DFT results

| Compound | Symmetry | Theory | Magnetic moment [μB per formula unit] |
|---|---|---|---|
| Sc3TiAl8 | R3m | r²SCAN | 0.2 |
| Cs2SrCrCl6 | I4/mmm | r2SCAN+U+rVV10 | 0.00 |